DFT results

Ir<sub>2</sub>WAl (P4/mmm, no. 123); r2SCAN meta-GGA; electronic density of states at the Fermi level N(E<sub>F</sub>) 0.21 per eV per atom
P63/mmc Hf3Al3C5(0001) on F-43m BeTe(110); r2SCAN+rVV10; shortest interatomic distance across the interface 2.36 Å; interface dipole barrier -1.27 eV
WTa<sub>5</sub>Ag<sub>2</sub> (P-4m2, no. 115); HSE06 hybrid DFT (remark: without LO-TO splitting); top zone-centre optical mode 226 cm⁻¹
Pt<sub>2</sub>Sc<sub>2</sub>O<sub>7</sub> (Fd-3m, no. 227), T = 600 K; r2SCAN meta-GGA; κ<sub>lat</sub> 7.6 W/mK; isotope-pure lattice thermal conductivity (LTC) 7.6 W/mK; phonon thermal conductivity for a grain size of 100 nm 4.3 W/mK; lattice thermal diffusivity 2.2 mm²/s; C<sub>V</sub> 3.47 MJ/(m³ K); heat-capacity-weighted phonon–phonon linewidth in per cent of frequency 4.2